We ran r2SCAN on Mg3Rh4Ga [P4/mmm, no. 123] and found that its energy above the hull (EAH) is 1 meV per atom, its cohesion energy is 4.32 eV per atom, its electronic density of states at the Fermi level N(EF) is 0.38 per eV per atom, its γ_band is 7.12 mJ/(mol K²) and its mass per unit volume is 8.04 g/cm³.

When Ba2AgTl3 [Cm, no. 8] is calculated with r2SCAN, the energy above the hull (EAH) is 17 meV per atom, the cohesion energy is 2.64 eV per atom, the electronic density of states at the Fermi level N(EF) is 0.60 per eV per atom, the γ_band is 8.46 mJ/(mol K²), the mass per unit volume is 8.42 g/cm³ and the SOC-corrected formation energy is -0.488 eV per atom.

When BaCF [C2/m, no. 12] is calculated with r2SCAN, the CV at 50 K is 19.8 J/(mol K), the CV at 100 K is 43.5 J/(mol K), the CV at 200 K is 61.5 J/(mol K), the CV at 298 K is 66.3 J/(mol K), the CV at 600 K is 70.5 J/(mol K) and the CV at 1000 K is 72.6 J/(mol K).

When YCoSn2 [Immm, no. 71] is calculated with r2SCAN, the energy above the hull (EAH) is 80 meV per atom, the cohesion energy is 4.24 eV per atom, the electronic density of states at the Fermi level N(EF) is 0.41 per eV per atom, the γ_band is 3.92 mJ/(mol K²), the mass per unit volume is 7.47 g/cm³ and the SOC-corrected formation energy is -0.400 eV per atom.

When K2Ba5F12 [R-3m, no. 166] is calculated with r2SCAN+rVV10, harmonic, the first phonon band gap edge ratio from r2SCAN (upper/lower, 1 when there is no gap) is 1, the r2SCAN ZPE is 34.1 meV per atom and the vibrational entropy S_vib at 298 K (r2SCAN) is 600 J/(mol K).

When Ni3Cu [C2/m, no. 12] is calculated with PBEsol+DMFT, the γel is 56.28 mJ/(mol K²).

We ran PBEsol+DMFT on CaFeIrGe2 [I-4m2, no. 119] (-0.75% biaxial strain in the (100) plane) and found that its γel is 25.500 mJ/(mol K²).

When BaNiSn3 [I4mm] is calculated with r2SCAN, the CV at 50 K is 59.5 J/(mol K), the CV at 100 K is 99.0 J/(mol K), the CV at 200 K is 117.5 J/(mol K), the CV at 298 K is 121.5 J/(mol K), the CV at 600 K is 124.0 J/(mol K) and the CV at 1000 K is 124.5 J/(mol K).